Calculated properties

Compound, Space group, Case, Method, net magnetization [μ_B/atom]
NiAl5, I4/mcm, -, DFT (r2SCAN), 0.00
CaYBi, I4/mmm, -, r²SCAN+rVV10, 0.22
FeAl6, Cmcm, -, DFT (r2SCAN), 0.00
La2RhIr3Sb4, P-4m2, -, DFT (r2SCAN), 0.00
Ti3Ni4In, P4/mmm, -, DFT (r2SCAN), 0.00
KLiSi4N6, Cm, -, DFT (r2SCAN), 0.00
V2TiMoS8, Pmm2, -, v2-sregTM, 0.09
Ba2ScWO6, R-3m, -, r²SCAN+U, 0.00
Nb2KrF12, P-1, -, r²SCAN+rVV10, 0.00
La2GaN3, C2/c, -, DFT (r2SCAN), 0.00
Cr4ZnC2P, P-6m2, -, DFT (r2SCAN), 0.00
MnPtCu2, P4/mmm, at a pressure of 10 GPa, mTASK, 1.18